ZnCrRhO4 (Imma) | r2SCAN+U | zinc electric field gradient (V$_{zz}$): -0.98 ×10²¹ V/m² | η of the EFG at Zn: 0.31 | abs(C$_{Q}$) for Zn: 2.88 MHz | highest ν$_{NQR}$(Zn): 0.849 MHz | chromium electric field gradient (V$_{zz}$): -0.79 ×10²¹ V/m² | η of the EFG at Cr: 0.24
YFe$_{2}$B$_{2}$ (No. 2) | DFT (r2SCAN) | yttrium electric field gradient (V$_{zz}$): -6.56 ×10²¹ V/m² | η of the EFG at Y: 0.99
SrCo$_{4}$As$_{12}$ (No. 204) | DFT (r2SCAN) | strontium electric field gradient (V$_{zz}$): 0.00 ×10²¹ V/m² | cobalt electric field gradient (V$_{zz}$): -1.27 ×10²¹ V/m² | η of the EFG at Co: 0.00 | abs(C$_{Q}$) for Co: 12.9 MHz | highest ν$_{NQR}$(Co): 2.76 MHz | arsenic electric field gradient (V$_{zz}$): -12.3 ×10²¹ V/m²
NpMoO$_{4}$(OH)$_{2}$ (No. 2) | r2SCAN+U | molybdenum electric field gradient (V$_{zz}$): -19.6 ×10²¹ V/m² | η of the EFG at Mo: 0.27 | abs(C$_{Q}$) for Mo: 10.4 MHz | highest ν$_{NQR}$(Mo): 3.08 MHz | hydrogen electric field gradient (V$_{zz}$): 3.94 ×10²¹ V/m² | η of the EFG at H: 0.07
YIr$_{2}$Ge$_{2}$ (No. 129) | DFT (r2SCAN) | yttrium electric field gradient (V$_{zz}$): 2.85 ×10²¹ V/m² | η of the EFG at Y: 0.00
Ba$_{3}$TaO$_{6}$ (No. 12) | DFT (r2SCAN) | tantalum electric field gradient (V$_{zz}$): 6.73 ×10²¹ V/m² | η of the EFG at Ta: 0.63 | abs(C$_{Q}$) for Ta: 516 MHz | highest ν$_{NQR}$(Ta): 106 MHz
IrAsBr$_{2}$ (No. 156) | r2SCAN+rVV10 | arsenic electric field gradient (V$_{zz}$): 21.2 ×10²¹ V/m² | η of the EFG at As: 0.00 | abs(C$_{Q}$) for As: 160 MHz | highest ν$_{NQR}$(As): 79.8 MHz
Mg$_{3}$ZnGa (No. 12) | DFT (r2SCAN) | zinc electric field gradient (V$_{zz}$): 2.07 ×10²¹ V/m² | η of the EFG at Zn: 0.79 | abs(C$_{Q}$) for Zn: 6.11 MHz | highest ν$_{NQR}$(Zn): 1.67 MHz | gallium electric field gradient (V$_{zz}$): -2.89 ×10²¹ V/m² | η of the EFG at Ga: 0.67
Sr$_{4}$MgGa (No. 15) | DFT (r2SCAN) | magnesium electric field gradient (V$_{zz}$): -0.67 ×10²¹ V/m² | η of the EFG at Mg: 0.23 | abs(C$_{Q}$) for Mg: 3.22 MHz | highest ν$_{NQR}$(Mg): 0.957 MHz | gallium electric field gradient (V$_{zz}$): 9.24 ×10²¹ V/m² | η of the EFG at Ga: 0.33
Mg11Cu4In9 (Cmmm) | DFT (r2SCAN) | copper electric field gradient (V$_{zz}$): 1.38 ×10²¹ V/m² | η of the EFG at Cu: 0.39 | abs(C$_{Q}$) for Cu: 7.34 MHz | highest ν$_{NQR}$(Cu): 3.76 MHz
SrRuIrP$_{2}$ (No. 119) | DFT (r2SCAN) | phosphorus electric field gradient (V$_{zz}$): -2.55 ×10²¹ V/m² | η of the EFG at P: 0.93
CsHg$_{2}$F$_{8}$ (No. 71) | DFT (r2SCAN) | cesium electric field gradient (V$_{zz}$): 4.11 ×10²¹ V/m² | η of the EFG at Cs: 0.03 | abs(C$_{Q}$) for Cs: 0.341 MHz | highest ν$_{NQR}$(Cs): 0.073 MHz
C4H6ClCuN10 (P2/c) | r2SCAN+rVV10 | copper electric field gradient (V$_{zz}$): 4.78 ×10²¹ V/m² | η of the EFG at Cu: 0.77 | abs(C$_{Q}$) for Cu: 25.4 MHz | highest ν$_{NQR}$(Cu): 13.9 MHz | chlorine electric field gradient (V$_{zz}$): 9.83 ×10²¹ V/m² | η of the EFG at Cl: 0.09
HfTaNb$_{2}$ (No. 123) | DFT (r2SCAN) | hafnium electric field gradient (V$_{zz}$): -3.37 ×10²¹ V/m² | η of the EFG at Hf: 0.00 | abs(C$_{Q}$) for Hf: 274 MHz | highest ν$_{NQR}$(Hf): 58.8 MHz | tantalum electric field gradient (V$_{zz}$): 8.37 ×10²¹ V/m² | η of the EFG at Ta: 0.00
NaCeAgS3 (P21/m) | DFT (r2SCAN) | sodium electric field gradient (V$_{zz}$): 0.29 ×10²¹ V/m² | η of the EFG at Na: 0.06 | abs(C$_{Q}$) for Na: 0.725 MHz | highest ν$_{NQR}$(Na): 0.363 MHz | silver electric field gradient (V$_{zz}$): -5.15 ×10²¹ V/m² | η of the EFG at Ag: 0.11
D022 NbAl$_{3}$ (No. 139) | DFT (r2SCAN) | niobium electric field gradient (V$_{zz}$): -8.81 ×10²¹ V/m² | η of the EFG at Nb: 0.00 | abs(C$_{Q}$) for Nb: 68.2 MHz | highest ν$_{NQR}$(Nb): 11.4 MHz
Ba$_{6}$PdSb$_{2}$ (No. 189) | r2SCAN+rVV10 | palladium electric field gradient (V$_{zz}$): 11.7 ×10²¹ V/m² | η of the EFG at Pd: 0.00 | abs(C$_{Q}$) for Pd: 186 MHz | highest ν$_{NQR}$(Pd): 55.8 MHz | antimony electric field gradient (V$_{zz}$): -1.61 ×10²¹ V/m² | η of the EFG at Sb: 0.00
Ag$_{7}$Al (No. 123) | DFT (r2SCAN) | aluminum electric field gradient (V$_{zz}$): -0.24 ×10²¹ V/m² | η of the EFG at Al: 0.00 | abs(C$_{Q}$) for Al: 0.859 MHz | highest ν$_{NQR}$(Al): 0.258 MHz
Th$_{2}$Ag (No. 140) | DFT (r2SCAN) | thorium electric field gradient (V$_{zz}$): -37.5 ×10²¹ V/m² | η of the EFG at Th: 0.00 | abs(C$_{Q}$) for Th: 2824 MHz | highest ν$_{NQR}$(Th): 847 MHz
AgAlSi$_{2}$O$_{6}$ (No. 15) | DFT (r2SCAN) | silicon electric field gradient (V$_{zz}$): -2.09 ×10²¹ V/m² | η of the EFG at Si: 0.11
KVO$_{2}$(HPO$_{4}$) (No. 61) | DFT (r2SCAN) | phosphorus electric field gradient (V$_{zz}$): -3.36 ×10²¹ V/m² | η of the EFG at P: 0.17
Ca3MgTe4 (Cmmm) | r2SCAN+rVV10 | magnesium electric field gradient (V$_{zz}$): -0.106 ×10²¹ V/m² | η of the EFG at Mg: 0.58 | abs(C$_{Q}$) for Mg: 0.509 MHz | highest ν$_{NQR}$(Mg): 0.144 MHz
Li$_{2}$MnSiS$_{4}$ (No. 33) | DFT (r2SCAN) | manganese electric field gradient (V$_{zz}$): -1.28 ×10²¹ V/m² | η of the EFG at Mn: 0.49 | abs(C$_{Q}$) for Mn: 10.2 MHz | highest ν$_{NQR}$(Mn): 2.94 MHz | silicon electric field gradient (V$_{zz}$): 0.24 ×10²¹ V/m² | η of the EFG at Si: 0.57
NaSnAsSe$_{3}$ (No. 11) | r2SCAN+rVV10 | sodium electric field gradient (V$_{zz}$): -0.26 ×10²¹ V/m² | η of the EFG at Na: 0.64 | abs(C$_{Q}$) for Na: 0.664 MHz | highest ν$_{NQR}$(Na): 0.354 MHz | tin electric field gradient (V$_{zz}$): -6.65 ×10²¹ V/m² | η of the EFG at Sn: 0.71
C$_{20}$H$_{20}$CdN$_{2}$O$_{8}$ (No. 2) | r2SCAN+rVV10 | nitrogen electric field gradient (V$_{zz}$): -7.53 ×10²¹ V/m² | η of the EFG at N: 0.25 | abs(C$_{Q}$) for N: 3.72 MHz | highest ν$_{NQR}$(N): 3.02 MHz | cadmium electric field gradient (V$_{zz}$): -5.39 ×10²¹ V/m² | η of the EFG at Cd: 0.48
Pt5RhSe12 (C2/m) | r2SCAN+rVV10 | rhodium electric field gradient (V$_{zz}$): 4.20 ×10²¹ V/m² | η of the EFG at Rh: 0.02
MoIr5 (Cmmm) | DFT (r2SCAN) | molybdenum electric field gradient (V$_{zz}$): 1.59 ×10²¹ V/m² | abs(C$_{Q}$) for Mo: 0.848 MHz | highest ν$_{NQR}$(Mo): 0.251 MHz
CrRh$_{4}$CuIn$_{2}$ (No. 123) | DFT (r2SCAN) | copper electric field gradient (V$_{zz}$): 0.16 ×10²¹ V/m² | η of the EFG at Cu: 0.29 | abs(C$_{Q}$) for Cu: 0.851 MHz | highest ν$_{NQR}$(Cu): 0.431 MHz
CaY$_{2}$Si$_{6}$ (No. 191) | DFT (r2SCAN) | calcium electric field gradient (V$_{zz}$): -0.31 ×10²¹ V/m² | η of the EFG at Ca: 0.00 | abs(C$_{Q}$) for Ca: 0.304 MHz | highest ν$_{NQR}$(Ca): 0.065 MHz | yttrium electric field gradient (V$_{zz}$): -1.92 ×10²¹ V/m² | η of the EFG at Y: 0.00
Ca$_{3}$Au$_{2}$Zn$_{2}$As$_{4}$ (No. 164) | DFT (r2SCAN) | zinc electric field gradient (V$_{zz}$): -1.46 ×10²¹ V/m² | η of the EFG at Zn: 0.00 | abs(C$_{Q}$) for Zn: 4.30 MHz | highest ν$_{NQR}$(Zn): 1.29 MHz
RbRh3S5 (C2/m) | DFT (r2SCAN) | rubidium electric field gradient (V$_{zz}$): -5.27 ×10²¹ V/m² | η of the EFG at Rb: 0.66 | abs(C$_{Q}$) for Rb: 17.0 MHz | highest ν$_{NQR}$(Rb): 9.11 MHz
Li2Mg6Pd (P-3m1) | DFT (r2SCAN) | lithium electric field gradient (V$_{zz}$): 0.00 ×10²¹ V/m² | palladium electric field gradient (V$_{zz}$): -0.23 ×10²¹ V/m² | η of the EFG at Pd: 0.00 | abs(C$_{Q}$) for Pd: 3.66 MHz | highest ν$_{NQR}$(Pd): 1.10 MHz